First-principles data

formula  space group  theory  remark  result
FeNi3  Fmmm  GGA-PBEsol  -  volume of the unit cell 339.3 Å³; number of formula units Z 8
NaLiN2O6  R-3, No. 148  PET-OMAD-S (machine-learned potential)  -  volume of the unit cell (hexagonal axes) 326.0 Å³; number of formula units Z 3; volume per atom 10.87 Å³
ordered HfGa0.5Al1.5  R-3m, No. 166  TM  -  volume of the unit cell (hexagonal axes) 299.3 Å³; number of atoms in the cell 18
Ho3Fe4Ge4  Immm, No. 71  r2SCAN meta-GGA  -  volume of the unit cell (Z = 2) 383.2 Å³
Pt12Sn3Pb  Im-3m  vdW-DF2  -  volume of the unit cell (32 atoms) 606.1 Å³; volume per atom 18.94 Å³
Ag6Au2Te3S  C2, No. 5  r2SCAN+rVV10  -  volume of the unit cell 1063 Å³; number of formula units Z 4
HfMoSi3C5  P3m1  PET-MAD-S 1.6 (machine-learned potential)  -  volume of the unit cell 119.4 Å³; number of atoms in the cell 10
MgTaCu2  Fm-3m, No. 225  r2SCAN meta-GGA  -  volume of the unit cell 234.0 Å³; number of atoms in the cell 16; volume per atom 14.63 Å³
CsRbMg3SiAs4  P2, No. 3  r2SCAN meta-GGA  -  volume of the unit cell (Z = 1) 279.5 Å³; volume per atom 27.95 Å³
lithium hexafluoroarsenate  R-3, No. 148  GGA-PBEsol  -  volume of the unit cell (hexagonal axes, Z = 3) 339.6 Å³
In3GaAl2Sb6  Pmm2, No. 25  PET-OMAD-S (machine-learned potential)  -  volume of the unit cell 379.8 Å³; number of formula units Z 1
rocksalt lanthanum monotelluride  -  r2SCAN meta-GGA  -  volume of the unit cell 273.5 Å³; number of atoms in the cell 8; volume per atom 34.19 Å³
In3PAs2  Imm2, No. 44  GFN1-xTB (tight binding)  -  volume of the unit cell (Z = 2) 330.1 Å³
CaLaAgSe3  P21/m, No. 11  GGA-PBEsol  -  volume of the unit cell (12 atoms) 312.0 Å³; volume per atom 26.00 Å³
HfInZn  P4/nmm, No. 129  PET-MAD-S 1.6 (machine-learned potential)  -  volume of the unit cell (6 atoms) 122.7 Å³
In3SnI5  P-3m1  r2SCAN+rVV10  -  volume of the unit cell 744.5 Å³; number of formula units Z 2
Sr2CuO2Br  R-3m  PBE+U  -  volume of the unit cell (hexagonal axes, Z = 3) 408.6 Å³
CoNi2Cu  C2/m, No. 12  GGA-PBEsol  -  volume of the unit cell (Z = 2) 84.79 Å³
ordered Mg0.25Cd0.75S0.5Se0.5  R3m, No. 160  WC  -  volume of the unit cell (hexagonal axes, 24 atoms) 633.6 Å³
SbO2Br  P4/mmm, No. 123  GGA-PBE  doubtful  volume of the unit cell 82.63 Å³; number of atoms in the cell 4
Hf4Pd  I4/mmm, No. 139  GGA-PBEsol  -  volume of the unit cell (10 atoms) 199.4 Å³
Cu2GeSe3  C2  r2SCAN meta-GGA  -  volume of the unit cell (Z = 4) 521.8 Å³
C16H2O6N16Se18S2  P-1, No. 2  HSE06+D3  -  volume of the unit cell 1046 Å³; number of atoms in the cell 60
Ge5Si3  P3m1  r2SCAN meta-GGA  -  volume of the unit cell (8 atoms) 173.9 Å³; volume per atom 21.74 Å³